Simulation summary

CuS3O9 (Cc)
functional: r²SCAN and HSE06
largest longitudinal e: 0.18 C/m²
size of hydrostatic d: 0.3 pC/N
largest thickness coupling k2: 1.1 %
largest clamped film e31f: 0.29 C/m²
largest harvesting figure: 1.3 GPa

rhombohedral SrGa2As2O7 (No. 155)
functional: DFT (r2SCAN)
largest longitudinal e: 0.13 C/m²
largest longitudinal d: 2.0 pC/N
largest shear d: 4.1 pC/N
size of hydrostatic d: 0.0 pC/N
largest longitudinal g: 19.9 mV m/N
largest thickness coupling k2: 0.1 %

tetragonal InGe2NbO8 (No. 119)
functional: DFT (r2SCAN)
largest longitudinal e: 0.91 C/m²
largest longitudinal d: 5.8 pC/N
largest shear d: 14.6 pC/N
size of hydrostatic d: 0.0 pC/N
largest longitudinal g: 37.2 mV m/N
largest thickness coupling k2: 1.6 %

Sr3WN4 (Pmn21)
functional: DFT (r2SCAN)
largest longitudinal e: 1.26 C/m²
largest longitudinal d: 42.7 pC/N
largest shear d: 48.2 pC/N
size of hydrostatic d: 9.9 pC/N
largest longitudinal g: 244 mV m/N
largest thickness coupling k2: 16.3 %

tetragonal Ba2MnGe2O7 (No. 113)
functional: r²SCAN+U and HSE06
largest longitudinal e: 0.04 C/m²
largest longitudinal d: 0.7 pC/N
largest shear d: 2.8 pC/N
size of hydrostatic d: 0.0 pC/N
largest longitudinal g: 8.3 mV m/N
largest thickness coupling k2: 0.0 %

rhombohedral MgPtO3 (No. 161)
functional: DFT (r2SCAN)
largest longitudinal e: 0.51 C/m²
largest longitudinal d: 2.8 pC/N
largest shear d: 4.4 pC/N
size of hydrostatic d: 0.5 pC/N
largest longitudinal g: 25.0 mV m/N
largest thickness coupling k2: 0.7 %

monoclinic Cd5(BO3)3Cl (No. 8)
functional: DFT (r2SCAN)
largest longitudinal e: 0.81 C/m²
largest longitudinal d: 18.9 pC/N
largest shear d: 31.0 pC/N
size of hydrostatic d: 8.3 pC/N
largest longitudinal g: 115 mV m/N
largest thickness coupling k2: 2.5 %

NaS2 (I-42d)
functional: DFT (r2SCAN)
largest longitudinal e: 0.04 C/m²
largest shear d: 4.8 pC/N
size of hydrostatic d: 0.0 pC/N
largest thickness coupling k2: 0.1 %
largest shear thickness coupling k2: 0.2 %
largest clamped film e31f: 0.06 C/m²

tetragonal ZnIn2GeN4 (No. 121)
functional: DFT (r2SCAN)
largest longitudinal e: 0.63 C/m²
largest longitudinal d: 3.1 pC/N
largest shear d: 6.2 pC/N
size of hydrostatic d: 0.0 pC/N
largest longitudinal g: 27.2 mV m/N
largest thickness coupling k2: 1.2 %

trigonal SrPtTeO6 (No. 149)
functional: DFT (r2SCAN)
largest longitudinal e: 0.24 C/m²
largest longitudinal d: 2.5 pC/N
largest shear d: 5.4 pC/N
size of hydrostatic d: 0.0 pC/N
largest longitudinal g: 29.0 mV m/N
largest thickness coupling k2: 0.3 %

rhombohedral Mg2FeRuO6 (No. 146)
functional: r²SCAN+U and HSE06
largest longitudinal e: 1.44 C/m²
largest longitudinal d: 7.4 pC/N
largest shear d: 14.5 pC/N
size of hydrostatic d: 3.5 pC/N
largest longitudinal g: 39.4 mV m/N
largest thickness coupling k2: 4.0 %

cubic TiMnCoGe (No. 216)
functional: DFT (r2SCAN)
largest longitudinal e: 0.80 C/m²
largest longitudinal d: 2.9 pC/N
largest shear d: 5.1 pC/N
size of hydrostatic d: 0.0 pC/N
largest longitudinal g: 5.9 mV m/N
largest thickness coupling k2: 0.3 %